First-principles data

DFT (PBEsol) run on Cr₄MnNiSe₈ (F-43m) (remark: doubtful) finished: volume = 19 Å³/atom
r2SCAN+rVV10 run on C₁₂H₈Cl₂O₉Pb₂S₂ (P-1) finished: electron mass (at 10° from the normal to the ab plane) = 2.7 m_e, electron mass (at 11° from b) = 4.3 m_e, electron mass (at 9° from the normal to the bc plane) = 27 m_e
rVV10 run on V₂MoS₆ (R-3), same cell size and shape as MoSn₂S₆ finished: lowest optical phonon at the zone centre (negative if imaginary) = -104.0 cm⁻¹
DFT (PBEsol) run on Os₄Ti₃Ge (Im-3m) finished: formation energy = -0.5 eV/atom
HSE06 hybrid DFT run on Zn₂As₂O₇ (zinc pyroarsenate) (C2/c), Mo-for-As substitution (Mo_{As}), Wyck. 8f, x/a = 0.07, y/b = 0.48, z/c = 0.87 (remark: further charges may be stable) finished: transition level above valence band (+1/-1) = 3.42 eV, transition level below conduction band (+1/-1) = 0.77 eV
SevenNet-l3i5 (machine-learned potential) run on NiCo₂Mn (I-4m2) finished: lowest optical phonon at the zone centre (negative if imaginary) = 171.0 cm⁻¹
r2SCAN meta-GGA run on Cu21OTe16 (Pm) finished: bulk modulus = 47 GPa
r2SCAN meta-GGA run on Pt₆Ca₂Si₃ (P-62m) finished: interband ε2 (0.5 eV) = 56, interband ε2 (0.75 eV) = 42, interband ε2 (1 eV) = 35, interband ε2 (1.25 eV) = 21, interband ε2 (1.5 eV) = 20, interband ε2 (2 eV) = 18
r2SCAN meta-GGA run on MnCu₃Se₄ (P-43m) finished: magnetic moment = 0.2 μB/atom
r2SCAN+rVV10 with HSE06 band edges run on GaNa₃K₆Sb₄ (P6₃/mmc), O-for-Sb substitution (O_{Sb}), 6h position, fractional coordinates 0.48, 0.96, 0.25, optimal growth conditions for forming this defect finished: formation energy with Fermi level at valence band top (charge +1) = 0.97 eV
r2SCAN+U run on CdNiTe₂O₆ (P1) finished: electrons per atom (filled shells, Cd 4d) = 9.9, band centre from the valence band top (filled shells, Cd 4d) = -7.41 eV, electrons per atom (filled shells, Ni 3d) = 8.2, band centre from the valence band top (filled shells, Ni 3d) = -3.13 eV, electrons per atom (filled shells, Te 5s) = 1.4, band centre from the valence band top (filled shells, Te 5s) = -8.55 eV
HSE06 + SOC run on Sb2Te5 (C2/m) finished: undoped Seebeck coefficient with scattering by density of states (600 K) = -291 μV/K, undoped Seebeck coefficient with scattering by density of states (900 K) = -190 μV/K
r2SCAN meta-GGA run on WSe₃ (tungsten triselenide) (Pbcm) (remark: doubtful: two programs disagree under PBEsol) finished: lattice constant c = 7.838 Å
r2SCAN meta-GGA run on chalcopyrite magnesium silicon nitride (I-42d), +3% axial strain in the [110] direction finished: mean transverse strain = -1.129 %
r2SCAN with HSE06 band edges run on MgGa2SiAs4 (I-42m), Ga on Mg's site, in the growth that favours it most finished: formation energy with Fermi level in mid gap = 0.11 eV
r2SCAN meta-GGA run on Zr3CN2 (Immm) finished: mean on site force constant (Zr) = 230 N/m, mean on site force constant (C) = 223 N/m, mean on site force constant (N) = 175 N/m